Computed values

Q: What does DFT (r2SCAN) give for DyCuS2 in Pnma?
A: The principal component of the electric field gradient at the copper site is -2.98 ×10²¹ V/m², the copper electric field gradient (EFG) asymmetry parameter is 0.01, the absolute value of the nuclear quadrupole coupling constant of copper is 15.9 MHz and the highest nuclear quadrupole resonance frequency of copper is 7.93 MHz.

Q: What does DFT (r2SCAN) give for Ba2Ni2In3 in C2/m?
A: The principal component of the electric field gradient at the barium site is -16.7 ×10²¹ V/m², the barium electric field gradient (EFG) asymmetry parameter is 0.63, the absolute value of the nuclear quadrupole coupling constant of barium is 95.1 MHz, the highest nuclear quadrupole resonance frequency of barium is 50.6 MHz, the principal component of the electric field gradient at the nickel site is 2.23 ×10²¹ V/m² and the nickel electric field gradient (EFG) asymmetry parameter is 0.54.

Task: estimate the r2SCAN+rVV10 result for YMnB in P4/nmm.
Answer: principal component of the electric field gradient at the yttrium site -7.41 ×10²¹ V/m², yttrium electric field gradient (EFG) asymmetry parameter 0.00, principal component of the electric field gradient at the manganese site 4.63 ×10²¹ V/m², manganese electric field gradient (EFG) asymmetry parameter 0.00, absolute value of the nuclear quadrupole coupling constant of manganese 37.0 MHz and highest nuclear quadrupole resonance frequency of manganese 11.1 MHz

Q: What does DFT (r2SCAN) give for SrPd2GaSb in P4/nmm?
A: The principal component of the electric field gradient at the strontium site is -0.74 ×10²¹ V/m², the strontium electric field gradient (EFG) asymmetry parameter is 0.00, the absolute value of the nuclear quadrupole coupling constant of strontium is 5.48 MHz, the highest nuclear quadrupole resonance frequency of strontium is 0.913 MHz, the principal component of the electric field gradient at the gallium site is 4.72 ×10²¹ V/m² and the gallium electric field gradient (EFG) asymmetry parameter is 0.00.